orthorhombic AgCoSiO₄ [C222₁, orthorhombic] by r²SCAN → magnetic moment 0.00 μB per formula unit
Bi2SiO5 [Cmc21] by r²SCAN → magnetic moment 0.00 μB per formula unit